Na at the W position (Na<sub>W</sub>) in 2H-WS<sub>2</sub> was studied in r2SCAN+rVV10 with HSE06 band edges (remark: further charges may be stable), where its zero-phonon line (ZPL) for hole capture at q = -2 equals 0.97 eV, its structural relaxation energy after a defect of charge -2 captures a hole equals 0.05 eV, its luminescence peak if a centre of charge -2 captures a hole radiatively equals 0.92 eV and its PL FWHM (300 K, hole capture, initial charge -2) equals 0.12 eV.

Zn on Sr's site in Sr2ZnSi2O7 (space group P-421m) was studied in r2SCAN with HSE06 band edges, where its zero-phonon line (ZPL) for hole capture at q = -1 equals 4.78 eV, its structural relaxation energy after a defect of charge -1 captures a hole equals 1.76 eV, its mean phonon energy E<sub>ph</sub> for capture of a hole by the -1 charge state equals 41 meV, its classical barrier for nonradiative hole capture in charge state -1 equals 1.30 eV, its luminescence peak if a centre of charge -1 captures a hole radiatively equals 3.02 eV and its PL FWHM (300 K, hole capture, initial charge -1) equals 0.78 eV.

Within r2SCAN+rVV10 with HSE06 band edges, Nb at the Ti position (Nb<sub>Ti</sub>) in Ba<sub>2</sub>TiS<sub>4</sub> (space group P2<sub>1</sub>/m, #11) (remark: further charges may be stable) is found to have a zero-phonon line (ZPL) for hole capture at q = 0 of 2.46 eV, a structural relaxation energy after a defect of charge 0 captures a hole of 0.53 eV, a mean phonon energy E<sub>ph</sub> for capture of a hole by the 0 charge state of 33 meV and a luminescence peak if a centre of charge 0 captures a hole radiatively of 1.94 eV.

Within r2SCAN+rVV10 with HSE06 band edges, an In antisite on the Sb site (In<sub>Sb</sub>) in Ba<sub>2</sub>InSbSe<sub>5</sub> (space group Cmc2<sub>1</sub>, #36) (remark: further charges may be stable; By its imaginary polar vibration the perfect crystal would distort at 0 K, and these numbers are for the undistorted form) is found to have a zero-phonon line (ZPL) for hole capture at q = -2 of 1.29 eV, a structural relaxation energy after a defect of charge -2 captures a hole of 0.59 eV, a mean phonon energy E<sub>ph</sub> for capture of a hole by the -2 charge state of 15 meV, a Huang–Rhys factor (lower bound) for hole capture in the -2 charge state of 39.8, a classical barrier for nonradiative hole capture in charge state -2 of 0.20 eV and a luminescence peak if a centre of charge -2 captures a hole radiatively of 0.70 eV.

A Ge vacancy (V<sub>Ge</sub>) in Zn<sub>2</sub>GeSiN<sub>4</sub> (space group I-4, #82) was studied in r2SCAN with HSE06 band edges (remark: further charges may be stable), where its E<sub>ZPL</sub> (electron capture, initial charge 0) equals 2.11 eV, its lattice reorganization energy λ (e⁻ capture, initial q = 0) equals 0.32 eV, its avg. phonon energy (e⁻ capture at q = 0) equals 66 meV, its Huang–Rhys factor (lower bound) for electron capture in the 0 charge state equals 4.9 and its E<sub>em</sub> (radiative e⁻ capture, initial charge 0) equals 1.79 eV.

A F vacancy (V<sub>F</sub>) in β-BaZrF<sub>6</sub> (Wyckoff position 16o (0.19, 0.13, 0.75)) was studied in r2SCAN with HSE06 band edges, where its zero-phonon line (ZPL) for hole capture at q = 0 equals 7.70 eV, its structural relaxation energy after a defect of charge 0 captures a hole equals 2.34 eV, its luminescence peak if a centre of charge 0 captures a hole radiatively equals 5.36 eV and its PL FWHM (300 K, hole capture, initial charge 0) equals 0.88 eV.

Within r2SCAN with HSE06 band edges, S on Hg's site in Mg3HgS4 (space group P-43m) is found to have an E<sub>ZPL</sub> (electron capture, initial charge +1) of 2.02 eV, a lattice reorganization energy λ (e⁻ capture, initial q = +1) of 0.77 eV, an avg. phonon energy (e⁻ capture at q = +1) of 31 meV, a Huang–Rhys factor (lower bound) for electron capture in the +1 charge state of 24.6, a classical barrier for electron capture by multiphonon emission at a center of charge +1 of 0.50 eV and an E<sub>em</sub> (radiative e⁻ capture, initial charge +1) of 1.25 eV.

Within r2SCAN with HSE06 band edges, Cl at the O position (Cl<sub>O</sub>) in stetindite (CeSiO<sub>4</sub>) (remark: further charges may be stable) is found to have a zero-phonon line (ZPL) for hole capture at q = 0 of 2.51 eV, a structural relaxation energy after a defect of charge 0 captures a hole of 0.52 eV, a mean phonon energy E<sub>ph</sub> for capture of a hole by the 0 charge state of 77 meV, a Huang–Rhys factor (lower bound) for hole capture in the 0 charge state of 6.7, a classical barrier for nonradiative hole capture in charge state 0 of 1.92 eV and a luminescence peak if a centre of charge 0 captures a hole radiatively of 1.99 eV.

Nitrogen on the oxygen site in AgSnO(PO4) (space group C2/c) (Wyckoff position 8f (0.09, 0.22, 0.63)) was studied in r2SCAN with HSE06 band edges, where its E<sub>ZPL</sub> (electron capture, initial charge 0) equals 1.37 eV, its lattice reorganization energy λ (e⁻ capture, initial q = 0) equals 0.82 eV, its avg. phonon energy (e⁻ capture at q = 0) equals 72 meV, its Huang–Rhys factor (lower bound) for electron capture in the 0 charge state equals 11.5 and its classical barrier for electron capture by multiphonon emission at a center of charge 0 equals 0.09 eV.

Si at the Sb position (Si<sub>Sb</sub>) in Ca<sub>2</sub>ScSbO<sub>6</sub> (space group P2<sub>1</sub>/c, #14) was studied in r2SCAN with HSE06 band edges (remark: further charges may be stable), where its E<sub>ZPL</sub> (electron capture, initial charge 0) equals 4.18 eV, its lattice reorganization energy λ (e⁻ capture, initial q = 0) equals 1.29 eV, its avg. phonon energy (e⁻ capture at q = 0) equals 65 meV, its Huang–Rhys factor (lower bound) for electron capture in the 0 charge state equals 19.7, its classical barrier for electron capture by multiphonon emission at a center of charge 0 equals 1.63 eV and its E<sub>em</sub> (radiative e⁻ capture, initial charge 0) equals 2.89 eV.

O on Se's site in trigonal Se (space group P3121) was studied in r2SCAN+rVV10 with HSE06 band edges, where its zero-phonon line (ZPL) for hole capture at q = -1 equals 1.02 eV, its structural relaxation energy after a defect of charge -1 captures a hole equals 0.47 eV, its mean phonon energy E<sub>ph</sub> for capture of a hole by the -1 charge state equals 9 meV, its Huang–Rhys factor (lower bound) for hole capture in the -1 charge state equals 55.1, its classical barrier for nonradiative hole capture in charge state -1 equals 0.16 eV and its luminescence peak if a centre of charge -1 captures a hole radiatively equals 0.55 eV.

Interstitial H (H<sub>i</sub>) in ZrSe<sub>3</sub> (space group P2<sub>1</sub>/m, #11) was studied in r2SCAN+rVV10 with HSE06 band edges (remark: further charges may be stable), where its zero-phonon line (ZPL) for hole capture at q = -1 equals 0.87 eV, its structural relaxation energy after a defect of charge -1 captures a hole equals 0.34 eV, its luminescence peak if a centre of charge -1 captures a hole radiatively equals 0.53 eV and its PL FWHM (300 K, hole capture, initial charge -1) equals 0.32 eV.

Co at the Hf position (Co<sub>Hf</sub>) in RbLiHfS<sub>3</sub> (space group Cmcm, #63) was studied in r2SCAN with HSE06 band edges, where its E<sub>ZPL</sub> (electron capture, initial charge -1) equals 1.27 eV, its lattice reorganization energy λ (e⁻ capture, initial q = -1) equals 0.75 eV, its avg. phonon energy (e⁻ capture at q = -1) equals 33 meV, its Huang–Rhys factor (lower bound) for electron capture in the -1 charge state equals 23.0, its classical barrier for electron capture by multiphonon emission at a center of charge -1 equals 0.09 eV and its E<sub>em</sub> (radiative e⁻ capture, initial charge -1) equals 0.52 eV.

Vanadium at the Sn position in tetragonal SrSnO<sub>3</sub> (space group I4/mcm, #140) was studied in r2SCAN with HSE06 band edges, where its zero-phonon line (ZPL) for hole capture at q = 0 equals 2.54 eV, its structural relaxation energy after a defect of charge 0 captures a hole equals 0.86 eV, its mean phonon energy E<sub>ph</sub> for capture of a hole by the 0 charge state equals 74 meV, its Huang–Rhys factor (lower bound) for hole capture in the 0 charge state equals 11.7, its classical barrier for nonradiative hole capture in charge state 0 equals 0.82 eV and its luminescence peak if a centre of charge 0 captures a hole radiatively equals 1.68 eV.

Within r2SCAN with HSE06 band edges, Zr at the Sc position (Zr<sub>Sc</sub>) in spinel MgSc<sub>2</sub>Se<sub>4</sub> is found to have a zero-phonon line (ZPL) for hole capture at q = 0 of 1.74 eV, a structural relaxation energy after a defect of charge 0 captures a hole of 0.23 eV, a mean phonon energy E<sub>ph</sub> for capture of a hole by the 0 charge state of 30 meV, a Huang–Rhys factor (lower bound) for hole capture in the 0 charge state of 7.5, a classical barrier for nonradiative hole capture in charge state 0 of 2.50 eV and a luminescence peak if a centre of charge 0 captures a hole radiatively of 1.51 eV.

Within r2SCAN+rVV10 with HSE06 band edges, a Te antisite on the Zn site (Te<sub>Zn</sub>) in defect chalcopyrite ZnGa<sub>2</sub>Te<sub>4</sub> is found to have a zero-phonon line (ZPL) for hole capture at q = -1 of 1.20 eV, a structural relaxation energy after a defect of charge -1 captures a hole of 0.52 eV, a mean phonon energy E<sub>ph</sub> for capture of a hole by the -1 charge state of 11 meV, a classical barrier for nonradiative hole capture in charge state -1 of 0.22 eV, a luminescence peak if a centre of charge -1 captures a hole radiatively of 0.68 eV and a PL FWHM (300 K, hole capture, initial charge -1) of 0.39 eV.

N on O's site in BaLa2In2O7 (space group P42/mnm) (site 8h at 0 0.5 0.11) was studied in r2SCAN with HSE06 band edges (remark: further charges may be stable), where its E<sub>ZPL</sub> (electron capture, initial charge 0) equals 2.47 eV and its avg. phonon energy (e⁻ capture at q = 0) equals 49 meV.

Ni at the Zn position (Ni<sub>Zn</sub>) in ZnGaON (space group Pca2<sub>1</sub>, #29) was studied in r2SCAN with HSE06 band edges (remark: further charges may be stable), where its E<sub>ZPL</sub> (electron capture, initial charge +1) equals 1.69 eV, its lattice reorganization energy λ (e⁻ capture, initial q = +1) equals 0.55 eV, its avg. phonon energy (e⁻ capture at q = +1) equals 65 meV, its Huang–Rhys factor (lower bound) for electron capture in the +1 charge state equals 8.4, its classical barrier for electron capture by multiphonon emission at a center of charge +1 equals 0.59 eV and its E<sub>em</sub> (radiative e⁻ capture, initial charge +1) equals 1.14 eV.

Within r2SCAN with HSE06 band edges, S at the Ge position (S<sub>Ge</sub>) in zinc-blende GeSi (remark: further charges may be stable) is found to have a zero-phonon line (ZPL) for hole capture at q = 0 of 0.73 eV, a structural relaxation energy after a defect of charge 0 captures a hole of 0.08 eV, a luminescence peak if a centre of charge 0 captures a hole radiatively of 0.65 eV and a PL FWHM (300 K, hole capture, initial charge 0) of 0.15 eV.

N on O's site in Sr6CaHf(BO3)6 (space group R-3) (site 18f at 0.04 0.16 0.38) was studied in r2SCAN with HSE06 band edges, where its E<sub>ZPL</sub> (electron capture, initial charge 0) equals 4.11 eV, its lattice reorganization energy λ (e⁻ capture, initial q = 0) equals 1.32 eV, its avg. phonon energy (e⁻ capture at q = 0) equals 78 meV, its Huang–Rhys factor (lower bound) for electron capture in the 0 charge state equals 17.0 and its E<sub>em</sub> (radiative e⁻ capture, initial charge 0) equals 2.79 eV.

A Ga antisite on the Na site (Ga<sub>Na</sub>) in beta-NaGaO<sub>2</sub> was studied in r2SCAN with HSE06 band edges (remark: further charges may be stable), where its zero-phonon line (ZPL) for hole capture at q = +1 equals 3.35 eV, its structural relaxation energy after a defect of charge +1 captures a hole equals 0.76 eV, its mean phonon energy E<sub>ph</sub> for capture of a hole by the +1 charge state equals 62 meV, its Huang–Rhys factor (lower bound) for hole capture in the +1 charge state equals 12.3, its classical barrier for nonradiative hole capture in charge state +1 equals 2.22 eV and its luminescence peak if a centre of charge +1 captures a hole radiatively equals 2.59 eV.

Se at the P position (Se<sub>P</sub>) in RuSi<sub>4</sub>P<sub>4</sub> (space group P1, #1) (site 1a: 0.34 0.23 0.76) was studied in r2SCAN with HSE06 band edges, where its zero-phonon line (ZPL) for hole capture at q = -1 equals 1.68 eV, its structural relaxation energy after a defect of charge -1 captures a hole equals 0.55 eV, its mean phonon energy E<sub>ph</sub> for capture of a hole by the -1 charge state equals 29 meV, its Huang–Rhys factor (lower bound) for hole capture in the -1 charge state equals 18.7, its classical barrier for nonradiative hole capture in charge state -1 equals 0.58 eV and its luminescence peak if a centre of charge -1 captures a hole radiatively equals 1.13 eV.

Cl at the O position (Cl<sub>O</sub>) in xenotime-type HoAsO<sub>4</sub> was studied in r2SCAN with HSE06 band edges, where its zero-phonon line (ZPL) for hole capture at q = -1 equals 3.36 eV, its structural relaxation energy after a defect of charge -1 captures a hole equals 1.29 eV, its mean phonon energy E<sub>ph</sub> for capture of a hole by the -1 charge state equals 59 meV, its Huang–Rhys factor (lower bound) for hole capture in the -1 charge state equals 21.6, its classical barrier for nonradiative hole capture in charge state -1 equals 0.83 eV and its luminescence peak if a centre of charge -1 captures a hole radiatively equals 2.07 eV.

A Se vacancy (V<sub>Se</sub>) in Cu<sub>2</sub>Al<sub>2</sub>Te<sub>3</sub>Se (space group C2, #5) was studied in r2SCAN+rVV10 with HSE06 band edges, where its zero-phonon line (ZPL) for hole capture at q = -1 equals 1.29 eV, its structural relaxation energy after a defect of charge -1 captures a hole equals 0.13 eV, its mean phonon energy E<sub>ph</sub> for capture of a hole by the -1 charge state equals 21 meV, its Huang–Rhys factor (lower bound) for hole capture in the -1 charge state equals 6.4, its classical barrier for nonradiative hole capture in charge state -1 equals 2.50 eV and its luminescence peak if a centre of charge -1 captures a hole radiatively equals 1.16 eV.